1. NiPd2Sb6 [No. 162]: r²SCAN ε″ (interband, 3 eV) 16, ε″ (interband, 5 eV) 4.9
2. Hf2IrB2 [P4/mbm]: r²SCAN ε″ (interband, 3 eV) 14, ε″ (interband, 5 eV) 11
3. Ba2In6Sn [P-3m1]: r²SCAN ε″ (interband, 3 eV) 14, ε″ (interband, 5 eV) 3.4
4. Ba2CaAg2 [No. 127]: r²SCAN ε″ (interband, 3 eV) 5.9, ε″ (interband, 5 eV) 2.8
5. CuTaS2 [P63mc]: r²SCAN ε″ (interband, 3 eV) 7.6, ε″ (interband, 5 eV) 9.0
6. Y2Ru2B2C [No. 12]: r²SCAN ε″ (interband, 3 eV) 13, ε″ (interband, 5 eV) 8.2
7. LaCu5Ga7 [No. 44]: r²SCAN ε″ (interband, 3 eV) 15, ε″ (interband, 5 eV) 8.6
8. Sr2PtCu3Ge4 [No. 115]: r²SCAN ε″ (interband, 0.5 eV) 60, ε″ (interband, 0.75 eV) 44, ε″ (interband, 1 eV) 31, ε″ (interband, 1.25 eV) 25, ε″ (interband, 1.5 eV) 17, ε″ (interband, 2 eV) 8.9
9. TaMnCoRu [F-43m]: r²SCAN ε″ (interband, 0.5 eV) 56, ε″ (interband, 0.75 eV) 36, ε″ (interband, 1 eV) 31, ε″ (interband, 1.25 eV) 21, ε″ (interband, 1.5 eV) 22, ε″ (interband, 2 eV) 28
10. SrNiPd2Ga4 [No. 166]: r²SCAN ε″ (interband, 3 eV) 8.2, ε″ (interband, 5 eV) 5.8
11. Y2Zn5Al3 [No. 115]: r²SCAN ε″ (interband, 0.5 eV) 54, ε″ (interband, 0.75 eV) 24, ε″ (interband, 1 eV) 19, ε″ (interband, 1.25 eV) 25, ε″ (interband, 1.5 eV) 32, ε″ (interband, 2 eV) 23
12. Y2ScSnC [P4/mmm]: r²SCAN ε″ (interband, 3 eV) 15, ε″ (interband, 5 eV) 6.9
13. MgAl7 [No. 225]: r²SCAN ε″ (interband, 0.5 eV) 110, ε″ (interband, 0.75 eV) 88, ε″ (interband, 1 eV) 82, ε″ (interband, 1.25 eV) 37, ε″ (interband, 1.5 eV) 29, ε″ (interband, 2 eV) 37
14. ZnAl14Si [No. 38]: r²SCAN ε″ (interband, 0.5 eV) 239, ε″ (interband, 0.75 eV) 165, ε″ (interband, 1 eV) 97, ε″ (interband, 1.25 eV) 71, ε″ (interband, 1.5 eV) 53, ε″ (interband, 2 eV) 23
15. Sr3Au2Al4 [No. 12]: r²SCAN ε″ (interband, 0.5 eV) 47, ε″ (interband, 0.75 eV) 41, ε″ (interband, 1 eV) 32, ε″ (interband, 1.25 eV) 24, ε″ (interband, 1.5 eV) 21, ε″ (interband, 2 eV) 14
16. UTcNi2 [P4/mmm]: r²SCAN ε″ (interband, 3 eV) 34, ε″ (interband, 5 eV) 14